{"compound": "monoclinic magnesium platinum gold oxide (MgPtAu₂O₄)", "space_group": "P2/m", "method": "r²SCAN", "distance to the convex hull [meV/atom]": 0.0, "cohesion energy [eV atom⁻¹]": 4.27, "theoretical density [g/cm3]": 11.01, "ΔEf with SOC [eV atom⁻¹]": -1.072}
{"compound": "monoclinic RbGd(SO₄)₂·H₂O", "space_group": "P2₁/c", "method": "r²SCAN", "distance to the convex hull [meV/atom]": 0.0, "cohesion energy [eV atom⁻¹]": 4.74, "theoretical density [g/cm3]": 3.84}
{"compound": "rhombohedral sodium neodymium sulfide (NaNdS₂)", "space_group": "R3̄m", "method": "r²SCAN", "remark": "4f levels left out", "distance to the convex hull [meV/atom]": 0.0, "theoretical density [g/cm3]": 3.93}
{"compound": "RbSrPSe4", "space_group": "P21/m", "method": "r²SCAN+rVV10", "distance to the convex hull [meV/atom]": 0.0, "cohesion energy [eV atom⁻¹]": 3.64, "theoretical density [g/cm3]": 4.08}
{"compound": "orthorhombic Cr₂PaIO₈", "space_group": "Cmmm", "method": "r²SCAN", "distance to the convex hull [meV/atom]": 204, "cohesion energy [eV atom⁻¹]": 5.17, "theoretical density [g/cm3]": 6.70, "ΔEf with SOC [eV atom⁻¹]": -2.059}
{"compound": "Na2MgSiO4", "space_group": "Pna21", "method": "r²SCAN", "distance to the convex hull [meV/atom]": 0.0, "cohesion energy [eV atom⁻¹]": 5.15, "theoretical density [g/cm3]": 2.67}
{"compound": "C11H13N5", "space_group": "P-1", "method": "r²SCAN+rVV10", "distance to the convex hull [meV/atom]": 290, "cohesion energy [eV atom⁻¹]": 4.73, "theoretical density [g/cm3]": 1.32}
{"compound": "C3H9Cl3GaOP", "space_group": "Cc", "method": "r²SCAN+rVV10", "distance to the convex hull [meV/atom]": 0.0, "cohesion energy [eV atom⁻¹]": 3.90, "theoretical density [g/cm3]": 1.86}
{"compound": "trigonal rubidium silver neptunium oxide (Rb₃AgNp₂O₉)", "space_group": "P3̄m1", "method": "r²SCAN", "distance to the convex hull [meV/atom]": 77, "cohesion energy [eV atom⁻¹]": 4.89, "theoretical density [g/cm3]": 6.70, "ΔEf with SOC [eV atom⁻¹]": -2.310}
{"compound": "K3PaSe4", "space_group": "Cmmm", "method": "r²SCAN+rVV10", "distance to the convex hull [meV/atom]": 34, "cohesion energy [eV atom⁻¹]": 4.13, "theoretical density [g/cm3]": 4.38, "ΔEf with SOC [eV atom⁻¹]": -1.586}
{"compound": "tetragonal potassium calcium cadmium arsenide (K₂CaCdAs₂)", "space_group": "P4̄m2", "method": "r²SCAN+rVV10", "distance to the convex hull [meV/atom]": 0.0, "cohesion energy [eV atom⁻¹]": 2.76, "theoretical density [g/cm3]": 3.62}
{"compound": "monoclinic lanthanum aluminum phosphide (La₂AlP₃)", "space_group": "C2/c", "method": "r²SCAN", "distance to the convex hull [meV/atom]": 95, "cohesion energy [eV atom⁻¹]": 4.97, "theoretical density [g/cm3]": 4.51}
{"compound": "triclinic CuCo₂(AsO₄)₂", "space_group": "P1̄", "method": "r²SCAN+U", "distance to the convex hull [meV/atom]": 0.0, "theoretical density [g/cm3]": 4.87}
{"compound": "monoclinic potassium thallium actinium bromide (KTl₂AcBr₆)", "space_group": "P2₁/c", "method": "r²SCAN+rVV10", "distance to the convex hull [meV/atom]": 65, "cohesion energy [eV atom⁻¹]": 3.52, "theoretical density [g/cm3]": 5.18, "ΔEf with SOC [eV atom⁻¹]": -1.643}
{"compound": "monoclinic lithium neodymium promethium selenide (Li₃Nd₂PmSe₆)", "space_group": "C2/m", "method": "r²SCAN", "remark": "4f levels left out", "distance to the convex hull [meV/atom]": 0.0, "theoretical density [g/cm3]": 5.17}
{"compound": "Ba4SiP4", "space_group": "P42/nmc", "method": "r²SCAN+rVV10", "distance to the convex hull [meV/atom]": 32, "cohesion energy [eV atom⁻¹]": 4.28, "theoretical density [g/cm3]": 4.22}
{"compound": "Ba2NpTiS6", "space_group": "Fm-3m", "method": "r²SCAN+rVV10", "distance to the convex hull [meV/atom]": 68, "cohesion energy [eV atom⁻¹]": 5.27, "theoretical density [g/cm3]": 4.98, "ΔEf with SOC [eV atom⁻¹]": -2.002}
{"compound": "monoclinic erbium thulium silver sulfide (ErTmAg₂S₄)", "space_group": "P2/m", "method": "r²SCAN+rVV10", "remark": "4f levels left out", "distance to the convex hull [meV/atom]": 23, "theoretical density [g/cm3]": 6.86}
{"compound": "CsK2LiBr4", "space_group": "Cmcm", "method": "r²SCAN+rVV10", "distance to the convex hull [meV/atom]": 15, "cohesion energy [eV atom⁻¹]": 3.20, "theoretical density [g/cm3]": 3.19}
{"compound": "rhombohedral Ba-Sr-Mg compound Ba₂Sr₂Mg₃", "space_group": "R3̄m", "method": "r²SCAN", "distance to the convex hull [meV/atom]": 106, "cohesion energy [eV atom⁻¹]": 1.80, "theoretical density [g/cm3]": 2.77}
{"compound": "monoclinic Na₂Ni₃(PO₄)₂(OH)₂", "space_group": "C2/m", "method": "r²SCAN+U", "distance to the convex hull [meV/atom]": 0.0, "theoretical density [g/cm3]": 3.82}
{"compound": "monoclinic silver bismuth plutonium selenide (Ag₂BiPuSe₄)", "space_group": "P2/m", "method": "r²SCAN", "distance to the convex hull [meV/atom]": 24, "cohesion energy [eV atom⁻¹]": 3.44, "theoretical density [g/cm3]": 8.20, "ΔEf with SOC [eV atom⁻¹]": -0.725}
{"compound": "tetragonal Na₃PS₄", "method": "r²SCAN", "distance to the convex hull [meV/atom]": 0.0, "cohesion energy [eV atom⁻¹]": 3.36, "theoretical density [g/cm3]": 2.22, "measured": "Na3PS4 (cubic, I-43m): density 2.2 g/cm³ (approximate value)"}
{"compound": "tetragonal LaAsO₄", "space_group": "I4₁/amd", "method": "r²SCAN", "distance to the convex hull [meV/atom]": 15, "cohesion energy [eV atom⁻¹]": 5.62, "theoretical density [g/cm3]": 5.13}
{"compound": "Na4BiInO6", "space_group": "C2", "method": "r²SCAN", "distance to the convex hull [meV/atom]": 0.0, "cohesion energy [eV atom⁻¹]": 3.84, "theoretical density [g/cm3]": 5.61, "ΔEf with SOC [eV atom⁻¹]": -1.629}
{"compound": "trigonal SrPtGeO₆", "space_group": "P3̄1c", "method": "r²SCAN", "distance to the convex hull [meV/atom]": 89, "cohesion energy [eV atom⁻¹]": 4.68, "theoretical density [g/cm3]": 6.15, "ΔEf with SOC [eV atom⁻¹]": -1.537}
{"compound": "tetragonal cesium europium magnesium antimonide (Cs₂EuMgSb₂)", "space_group": "P4̄m2", "method": "r²SCAN+rVV10", "distance to the convex hull [meV/atom]": 10, "cohesion energy [eV atom⁻¹]": 2.75, "theoretical density [g/cm3]": 4.70, "ΔEf with SOC [eV atom⁻¹]": -0.854}
{"compound": "orthorhombic potassium sodium manganese hydride (KNaMnH₉)", "space_group": "Pnma", "method": "r²SCAN", "distance to the convex hull [meV/atom]": 0.0, "cohesion energy [eV atom⁻¹]": 2.35, "theoretical density [g/cm3]": 1.88}
{"compound": "cubic ordered Rb₀.₂₅Li₀.₇₅CdF₃", "space_group": "Im3̄", "method": "r²SCAN", "distance to the convex hull [meV/atom]": 72, "cohesion energy [eV atom⁻¹]": 3.70, "theoretical density [g/cm3]": 4.83}
{"compound": "monoclinic potassium plutonium vanadium oxide (KPuVO₅)", "space_group": "C2/c", "method": "r²SCAN", "distance to the convex hull [meV/atom]": 47, "cohesion energy [eV atom⁻¹]": 5.76, "theoretical density [g/cm3]": 5.23, "ΔEf with SOC [eV atom⁻¹]": -2.902}
{"compound": "orthorhombic calcium cadmium bismuth antimonide (Ca₂CdBiSb)", "space_group": "Cmc2₁", "method": "r²SCAN+rVV10", "distance to the convex hull [meV/atom]": 0.0, "cohesion energy [eV atom⁻¹]": 3.11, "theoretical density [g/cm3]": 5.81, "ΔEf with SOC [eV atom⁻¹]": -0.876}
{"compound": "SrCa4Cu2N4", "space_group": "P4/ncc", "method": "r²SCAN", "distance to the convex hull [meV/atom]": 0.0, "cohesion energy [eV atom⁻¹]": 4.16, "theoretical density [g/cm3]": 3.53}